According to PET-OMat-S (machine-learned potential), CoRh$_{4}$Al$_{5}$ (#83) has a conventional cell volume (Z = 1) of 131.5 Å³. According to DFT (LDA), gallium monoiodide (#12) has a unit cell volume (32 atoms) of 1011 Å³. According to DFT-HSE06, Zn$_{3}$SnSe$_{4}$ (#121) has a cell volume of 422.5 Å³ and a number of formula units Z of 2. According to DFT-HSE06, PbPr₆O₄(PO₄)₄ (P1̄, No. 2) has a volume of the unit cell of 434.3 Å³ and a number of atoms in the cell of 31. At the DFT-r2SCAN level, Ag$_{2}$MgSnSTe$_{3}$ (#9) shows a unit-cell volume of 988.3 Å³ and a number of formula units Z of 4. According to r2SCAN+rVV10, SnIr2O7 (Immm) has a volume of the conventional unit cell of 484.0 Å³ and a number of atoms in the cell of 40. According to PET-OMAD-S (machine-learned potential), GeSnSTe (#11) has a unit-cell volume of 198.8 Å³ and a number of atoms in the cell of 8. At the DFT-PBEsol level, InAl$_{3}$P$_{4}$ (#25) shows a conventional cell volume of 172.5 Å³, a number of formula units Z of 1 and a volume per atom of 21.56 Å³. According to MACE-MPA-0 (machine-learned potential), LaYCu$_{4}$O$_{8}$ (#82) has a unit-cell volume of 329.1 Å³ and a number of formula units Z of 2. According to rVV10, Pt$_{2}$S$_{2}$SeTe (#6) has a cell volume of 127.8 Å³, a number of formula units Z of 1 and a volume per atom of 21.30 Å³. According to BEEF-vdW, Pd$_{3}$NiSn$_{2}$Sb$_{6}$ (#148) has a unit-cell volume (hexagonal axes, Z = 3) of 853.5 Å³. At the r2SCAN+rVV10 level, Ca$_{3}$MgNi$_{2}$ (#12) shows a unit cell volume of 639.1 Å³ and a number of atoms in the cell of 24.